Calculated properties

Task: estimate the PBE result for the tantalum niobium boride TaNb2B6 [R-3m].
Answer: unit cell volume (hexagonal axes, Z = 3) 249.3 Å³ and volume per atom 9.232 Å³

Task: estimate the r2SCAN result for perovskite SrVO3.
Answer: unit-cell volume (Z = 1) 56.65 Å³

Task: estimate the r2SCAN+U result for the lithium iron oxide Li3FeO4 [Cmmm].
Answer: volume of the conventional unit cell 129.3 Å³, number of atoms in the cell 16 and volume per atom 8.080 Å³

Task: estimate the SCAN result for RaAuSF [P4/nmm].
Answer: unit cell volume 174.7 Å³ and number of atoms in the cell 8

Q: What does PBEsol give for the rubidium magnesium zinc fluoride Rb2MgZnF6 [P4/mmm]?
A: The unit cell volume is 136.1 Å³ and the number of formula units Z is 1.

Task: estimate the r2SCAN+U result for the copper platinum oxide Cu6PtO8 [Immm].
Answer: cell volume V 345.3 Å³ and number of atoms in the cell 30

Q: What does r2SCAN+U give for Cr8PaSn8As7O48 [C2]?
A: The unit cell volume (Z = 2) is 1528 Å³ and the volume per atom is 10.61 Å³.

Task: estimate the GFN1-xTB (tight binding) result for Ga3AlAsP2Sb [Pmm2].
Answer: volume of the unit cell (8 atoms) 189.8 Å³